Simulation summary

[r2SCAN+U] AlV3O9 (C2/c): unit cell volume (52 atoms) = 756.6 Å³
[r2SCAN meta-GGA] SmLuO2I2 (P4mm): cell volume V = 148.1 Å³, number of formula units Z = 1
[r2SCAN+D4] dicopper sulfate (Fddd): unit cell volume = 686.0 Å³, number of atoms in the cell = 56
[DFT (PBE)] CuP2 (P21/c): cell volume V (Z = 4) = 195.3 Å³
[r2SCAN meta-GGA] Hf2CS MAX phase (P63/mmc): volume of the unit cell = 118.2 Å³, number of atoms in the cell = 8, volume per atom = 14.78 Å³
[SevenNet-l3i5 (machine-learned potential)] AuCu9Ga2 (P3m1): unit cell volume (12 atoms) = 158.2 Å³
[r2SCAN meta-GGA] chalcopyrite zinc tin diphosphide: volume of the conventional unit cell (Z = 4) = 361.0 Å³
[r2SCAN+rVV10] Hf2VSe4Te2 (P3m1): cell volume (Z = 1) = 231.6 Å³
[r2SCAN+SOC] nickel monosilicide (Pmmn): volume of the unit cell = 44.85 Å³, number of formula units Z = 2
[r2SCAN meta-GGA] EuMg(CO3)2 (R-3): unit cell volume (hexagonal axes, Z = 3) = 343.2 Å³
[r2SCAN meta-GGA] Mg2SSe (P-4m2): volume of the unit cell = 97.27 Å³, number of atoms in the cell = 4
[r2SCAN+D4] P2Te4O13 (P21/c): cell volume (76 atoms) = 1046 Å³, volume per atom = 13.76 Å³
[r2SCAN+U] Sr4Ti3VO12 (I4/mmm): cell volume V = 473.2 Å³, number of atoms in the cell = 40
[DFT (PBEsol)] Ti4SnC2Se (P-6m2): volume of the conventional unit cell = 110.5 Å³, number of atoms in the cell = 8
[r2SCAN+rVV10] TlPt2S3 (R-3m): cell volume V (hexagonal axes) = 785.2 Å³, number of atoms in the cell = 36, volume per atom = 21.81 Å³
[PET-OMat-S (machine-learned potential)] AuCuZnAl (P4mm): volume of the conventional unit cell = 58.93 Å³, number of formula units Z = 1, volume per atom = 14.73 Å³
[r2SCAN meta-GGA] ZrTiSe4 (P-4m2): volume of the conventional unit cell (6 atoms) = 136.9 Å³, volume per atom = 22.82 Å³
[SevenNet-0 (machine-learned potential)] HfV2Mn3 (P4/mmm): unit cell volume = 78.19 Å³, number of atoms in the cell = 6
[DFT (PBEsol)] Ti2InN MAX phase: unit cell volume = 112.2 Å³, number of formula units Z = 2, volume per atom = 14.03 Å³
[HSE06 hybrid DFT] Ag3InGa20S32 (I-42m): unit cell volume (Z = 2) = 2567 Å³
[r2SCAN meta-GGA] Hf7AlC2N2 (Pmm2): cell volume = 182.8 Å³, number of atoms in the cell = 12, volume per atom = 15.24 Å³
[DFT (PBE)] MgAg2In (Fm-3m): cell volume = 311.9 Å³, number of formula units Z = 4
[MACE-MPA-0 (machine-learned potential)] LuSbTe (I4/mmm): unit cell volume (12 atoms) = 331.5 Å³
[r2SCAN+SOC] Ga3AlBSb5 (R3m): unit cell volume (hexagonal axes) = 805.2 Å³, number of atoms in the cell = 30
[optB86b-vdW] Y3AlO (Pm-3m): volume of the unit cell (Z = 1) = 103.7 Å³
[r2SCAN+rVV10] Y2CuSe3Br (P3m1): conventional cell volume (Z = 1) = 181.0 Å³, volume per atom = 25.85 Å³
[r2SCAN meta-GGA] Mg2PtAu (P4/mmm): cell volume (4 atoms) = 65.76 Å³
[DFT (PBEsol)] modderite (cobalt monoarsenide): unit cell volume = 103.0 Å³, number of formula units Z = 4
[DFT (PBEsol)] NaFeO3 (R-3): unit-cell volume (hexagonal axes, 30 atoms) = 329.0 Å³, volume per atom = 10.97 Å³
[DFT (PBEsol)] Mg6CdZnO8 (P2/m): conventional cell volume (16 atoms) = 158.3 Å³
[PET-OMat-S (machine-learned potential)] In5NAs4 (Imm2): unit cell volume (Z = 2) = 527.0 Å³
[r2SCAN+rVV10] CuBi3 (P-3): unit-cell volume = 703.9 Å³, number of atoms in the cell = 24, volume per atom = 29.33 Å³